Ba1 Ca3 O4 (Cmmm); SCAN+rVV10; E_form -3.11 eV per atom
Ca2 Ge3 Pt4 Sn1 (P-4m2); r2SCAN; compression modulus 114 GPa
Ca1 Ge2 Pt2 (C2/m); r2SCAN; calculated energy gap including spin-orbit interaction 0.00 eV
C4H8AgFN8 (P-1); r2SCAN+rVV10; avg. Bader vol. (Ag) 20.7 Å³; avg. Bader vol. (C) 5.5 Å³; avg. Bader vol. (N) 16.6 Å³; avg. Bader vol. (H) 2.5 Å³; avg. Bader vol. (F) 15.7 Å³